## elemental iron [P6/mmm]
PBEsol results
remark: doubtful
cell volume (3 atoms): 30.94 Å³